Simulation summary

Crystal, Space group, Method, Remark, Result
Al3Ni2, Cmmm, SevenNet-l3i5 (machine-learned potential), -, cell volume 134.9 Å³; number of formula units Z 2
indium tungsten nitride InW2N5, Cmcm, r²SCAN, -, cell volume (Z = 4) 412.8 Å³
Y2Ge3N4O3, P-421m, r2SCAN+D3(BJ), -, unit cell volume 309.0 Å³; number of formula units Z 2
gallium aluminum nitride Ga3Al2N5, I-4m2, LDA, -, cell volume 215.9 Å³; number of formula units Z 2; volume per atom 10.79 Å³
Ag-Ga-Al compound AgGaAl, R-3m, PBEsol, -, "volume of the conventional unit cell (hexagonal axes, 18 atoms) 333.6 Å³"
silver monoiodide, P-3m1, HSE06+D3, -, cell volume V (4 atoms) 122.9 Å³
ScAlN2, Pmc21, rev-vdW-DF2, doubtful: it relaxed to a cell whose proportions differ from the given one's by over 8%, unit cell volume (8 atoms) 97.59 Å³; volume per atom 12.20 Å³
AlInO2Cl2, Pmm2, HSE06+D3, -, unit cell volume 104.5 Å³; number of atoms in the cell 6
La-Sn-Bi compound LaSn2Bi, P4/mmm, r²SCAN, -, cell volume V (4 atoms) 116.2 Å³
cobalt palladium platinum silicide Co2Pd4Pt4Si, P4/mmm, r²SCAN, -, unit cell volume (11 atoms) 161.5 Å³
Hf3S5Te, P3m1, r2SCAN+D3(BJ), -, conventional cell volume 211.2 Å³; number of atoms in the cell 9; volume per atom 23.47 Å³
α-TeO2, P41212, r²SCAN, -, volume of the unit cell 179.2 Å³; number of atoms in the cell 12
thallium manganese fluoride TlMnF6, P-1, r2SCAN+U, -, unit cell volume (8 atoms) 111.4 Å³
Ti-Nb-Al compound Ti2NbAl3, P-3m1, PBEsol, -, cell volume 96.31 Å³; number of formula units Z 1
magnesium cadmium selenide MgCdSe2, Cm, r²SCAN, -, cell volume (32 atoms) 880.9 Å³; volume per atom 27.53 Å³
CdPb3S3Se, R3m, HSE06, -, cell volume V (hexagonal axes) 612.7 Å³; number of formula units Z 3; volume per atom 25.53 Å³